DFT-PBEsol run on pseudowollastonite-type O3SiSr, biaxial ε∥ = -1.6%, (100) plane finished: lowest optical phonon frequency at Γ (imaginary shown as negative) = 87.69 cm⁻¹
DFT-r2SCAN run on magnesium beryllium sulfide MgBeS2 in I-42d finished: n-type DOS effective mass = 0.41 m0, Nc at room temperature = 6.7e+18 cm^-3, energy separation to the next conduction band = 1.13 eV, effective mass of a hole (m*h) = 1.1 m0, density of states effective mass of holes = 1.5 m0, effective valence band density of states (300 K) = 4.8e+19 cm^-3